Calculated properties

When non-crystalline zirconium aluminum tellurium oxide (Al/(Zr+Al+Te) = 0.35, Te/(Zr+Al+Te) = 0.07) is calculated with r2SCAN+rVV10 (remark: a learned potential made the glass), the density is 4.861 g/cm³, the Young's modulus is 126 GPa, the mean coordination of the cations is 5.73, the mean bond length is 2.041 Å and the formation energy is -3.31 eV/atom.
When tetragonal zircon BiVO4 (under biaxial strain of +1.6% in the (100) plane) is calculated with DD-r2SCANH, the computed band gap is 4.32 eV.
When ZnSe/GaAs0.875P0.125 on GaAs0.875P0.125(110) is calculated with HSE06 with spin–orbit coupling, the hole barrier from the first layer into the second is -0.874 eV, the computed first layer's gap is 2.330 eV and the computed second layer's gap is 1.467 eV.
We ran HSE06 with spin–orbit coupling on the Zn0.6875Mg0.3125S/CdS heterojunction (substrate: GaAs(001)) and found that its electron barrier from the first layer into the second is -1.100 eV, its hole barrier from the first layer into the second is -0.208 eV, its computed first layer's gap is 3.350 eV and its computed second layer's gap is 2.043 eV.
When ordered Cs0.5K0.5MgSb0.5As0.5 (space group Imm2) is calculated with AM05, the mean electron mass is 0.15 m_e.
We ran r2SCAN+rVV10 on Ga2S3 (space group R-3m) and found that its mean Bader charge (Ga) is 1.35 e and its mean Bader charge (S) is -0.90 e.
When La6Zn5Ge (space group Cmmm) is calculated with r²SCAN, the electrons per atom (filled shells, La 5d) is 2.5, the band centre from the Fermi level (filled shells, La 5d) is -1.64 eV, the electrons per atom (filled shells, La 4f) is 0.2, the band centre from the Fermi level (filled shells, La 4f) is -0.97 eV, the electrons per atom (filled shells, Zn 3d) is 9.9 and the band centre from the Fermi level (filled shells, Zn 3d) is -7.18 eV.
We ran r2SCAN+rVV10 on Ba5Sb3Br (space group P6_3/mcm) (partner: Mg(0001)) and found that its work of adhesion to Mg(0001) by r2SCAN+rVV10 is 0.63 J/m², its wetting ratio with Mg(0001) by r2SCAN+rVV10 is 0.45 and its energy of the interface with Mg(0001) by r2SCAN+rVV10 is 0.69 J/m².
When AgCuS (space group Cmcm) is calculated with r²SCAN, the mean electron mass is 0.43 m_e.
We ran r2SCAN+rVV10 on BiZnO2F (space group P4mm) and found that its rms displacement at 298 K (F, c) is 0.096 Å and its rms displacement at 298 K (F, perpendicular to c) is 0.168 Å.
We ran r²SCAN on Y2NiPt2 (space group Immm) and found that its mean Bader basin volume (Y) is 15.3 Å³, its mean Bader basin volume (Ni) is 17.1 Å³ and its mean Bader basin volume (Pt) is 25.6 Å³.
When Ra2CeUO6 (space group Fm-3m) is calculated with r2SCAN+U, the energy of formation is -3.47 eV/atom.
When FeCo3B4 (space group Pm) (double counting: fixed, kelvin: 600) is calculated with r2SCAN+DMFT at 600 K with a fixed double counting, paramagnetic, the paramagnet's gap by DMFT is 0.0 eV.
We ran r²SCAN on CoSn4 (space group P3_121) and found that its mean Bader charge (Co) is -0.43 e and its mean Bader charge (Sn) is 0.11 e.
We ran r²SCAN on Mo7Mn (space group R-3m) and found that its nearest neighbours (Mn–Mn) is 2.67 Å and its nearest neighbours (Mo–Mo) is 2.67 Å.
When Y2Pt4AlSn3 (space group P-4m2) is calculated with r²SCAN, the permittivity at 633 nm (ε1) is -2.6 and the permittivity at 633 nm (ε2) is 9.3.